Simulation summary

According to r2SCAN meta-GGA, Tm5Zr3Ni16As12 [P-62m, No. 189] has a principal EFG component Vzz at the Zr site of -4.14 ×10²¹ V/m², a ηQ(Zr) of 0.50, a magnitude of CQ(Zr) of 17.6 MHz and a highest nuclear quadrupole resonance frequency of zirconium of 5.06 MHz. At the r²SCAN+rVV10 level, Sc2ZrTe4 [C2/m, No. 12] shows a solar absorptance αs (opaque) of 63 %, a daylight transmittance of a 10 nm film of 46 %, a hyperbolic window width of 0.00 eV and a mean imaginary dielectric constant ε₂ due to interband transitions at wavelengths of 800 to 2500 nm of 16.